First-principles data

[r2SCAN+rVV10] film of ScSe(100) on Ca(100): work of interfacial separation = 1.17 J/m², closest atomic contact across the interface = 2.85 Å, work function of ScSe minus that of Ca = 0.10 eV
[r2SCAN+rVV10] film of Mo2N(100) on YNi2(111): work of interfacial separation = 3.03 J/m², closest atomic contact across the interface = 1.87 Å, work function of Mo2N minus that of YNi2 = 0.63 eV
[r2SCAN+rVV10] P63mc CdS(0001)A on F-43m InP(111)B: work of interfacial separation = 1.97 J/m², closest atomic contact across the interface = 2.54 Å, dipole potential step across the interface = -0.271 eV
[r2SCAN+rVV10] film of Mg(10-11) on Ni2Si(001): work of interfacial separation = 3.18 J/m², closest atomic contact across the interface = 2.52 Å, work function of Mg minus that of Ni2Si = -0.822 eV
[r2SCAN+rVV10] film of monoclinic MoO2(010) on YPd3(111): work of interfacial separation = 2.04 J/m², closest atomic contact across the interface = 2.17 Å, work function of MoO2 minus that of YPd3 = 0.948 eV
[r2SCAN+rVV10] R-3c InBO3(10-14) on Fd-3m C(100): work of interfacial separation = 1.88 J/m², closest atomic contact across the interface = 1.40 Å, dipole potential step across the interface = -0.52 eV
[r2SCAN+rVV10] film of MoP(10-11) on Pt2Si(112): work of interfacial separation = 3.29 J/m², closest atomic contact across the interface = 2.39 Å, work function of MoP minus that of Pt2Si = -1.02 eV
[r2SCAN+rVV10] Pm-3n V3Sb(110) on P4mm BaTiO3(110) (remark: this method failed a lab check: work of separation): work of interfacial separation = 2.67 J/m²
[r2SCAN+rVV10] film of WS2(0001) on SrS2(112): work of interfacial separation = 0.396 J/m², closest atomic contact across the interface = 2.99 Å, dipole potential step across the interface = 0.411 eV
[r2SCAN+rVV10] film of BiSe2(10-1) on Pr2O2Te(101): work of interfacial separation = 0.939 J/m², closest atomic contact across the interface = 2.31 Å
[r2SCAN+rVV10] film of AlAs(110) on trigonal Si3N4(10-10): work of interfacial separation = 1.68 J/m², closest atomic contact across the interface = 1.91 Å, dipole potential step across the interface = 1.60 eV
[r2SCAN+rVV10] film of Na(110) on ScNi2(111), lattice match 2: work of interfacial separation = 1.45 J/m², closest atomic contact across the interface = 2.66 Å, work function of Na minus that of ScNi2 = -1.85 eV
[r2SCAN+rVV10] film of GaP(111)B on SnS2(0001): work of interfacial separation = 0.54 J/m², closest atomic contact across the interface = 2.30 Å, dipole potential step across the interface = -0.76 eV
[r2SCAN+rVV10] P63/mmc AuSn(0001) on P4/nmm CaHCl(001) (remark: this method failed a lab check: work of separation): work of interfacial separation = 0.27 J/m²
[r2SCAN+rVV10] film of HoAs(100) on Ti2InN(10-11): work of interfacial separation = 1.22 J/m², closest atomic contact across the interface = 2.61 Å, work function of HoAs minus that of Ti2InN = 0.11 eV
[r2SCAN+rVV10] BL FeTe (remark: this method failed a lab check: work of separation): interlayer separation energy = 0.348 J/m²
[r2SCAN+rVV10] F-43m AlP(110) on P-3m1 SrMg2As2(0001): work of interfacial separation = 0.904 J/m², closest atomic contact across the interface = 2.45 Å, dipole potential step across the interface = 1.57 eV
[r2SCAN+rVV10] film of SrSiO3(100) on Ba2ZnSb2(010), lattice match 2: work of interfacial separation = 0.585 J/m², closest atomic contact across the interface = 2.55 Å, dipole potential step across the interface = -1.36 eV
[r2SCAN+rVV10] F-43m InP(110) on Pnma Sb2Se3(100): work of interfacial separation = 0.36 J/m², closest atomic contact across the interface = 2.84 Å, dipole potential step across the interface = 0.75 eV
[r2SCAN+rVV10] film of Mg2Sn(111) on SrHfO3(010): work of interfacial separation = 1.25 J/m², closest atomic contact across the interface = 2.06 Å, dipole potential step across the interface = 1.41 eV
[r2SCAN+rVV10] I-42d AgGaS2(101) on P-4m2 InGaAs2(100) [zincblende (110)], fit 2: work of interfacial separation = 0.631 J/m², closest atomic contact across the interface = 2.30 Å, dipole potential step across the interface = 0.744 eV
[r2SCAN+rVV10] film of LiF(100) on tetragonal BaTiO3(100): work of interfacial separation = 1.38 J/m², closest atomic contact across the interface = 2.09 Å, dipole potential step across the interface = -0.726 eV
[r2SCAN+rVV10] film of CuPd(110) on rock salt-structured TiC(001): work of separation (WoS) = 2.73 J/m², work of adhesion (limited to the metal's work of cohesion) = 2.73 J/m², Young contact angle θY = 66 °, interface distance d_int = 2.06 Å
[r2SCAN+rVV10] film of Mg2GeO4(111) on WSe2(0001): work of interfacial separation = 0.478 J/m², closest atomic contact across the interface = 2.97 Å, dipole potential step across the interface = 0.506 eV